Compound  Symmetry  Theory  Remark  Result
amorphous silicon zirconium oxynitride (Zr/(Si+Zr) = 0.22, N/(N+O) = 0.29)  -  r²SCAN+rVV10  a learned potential made the glass  mass density (ρ) 3.24 g/cm³
CaCu7O8  P4_2/m  r²SCAN+U  -  calculated density 6.10 g/cm³; energy above the convex hull of competing phases 55 meV/atom
Ba11C2N10  P4_2nm  PBEsol  -  calculated density 5.31 g/cm³; energy above the convex hull of competing phases 48 meV/atom
InTaS4  P2/m  r²SCAN+rVV10  -  calculated density 5.31 g/cm³; energy above the convex hull of competing phases 74 meV/atom; cohesive energy (E_coh) 4.75 eV per atom